Simulation summary

| compound | symmetry | method | result |
|---|---|---|---|
| MgMnFeS3 | P4/nmm | r2SCAN+rVV10 | volume per atom 17.4 Å³ per atom |
| Nb2Sc | I4/mmm | DFT (r2SCAN) | E_f 0.11 eV per atom |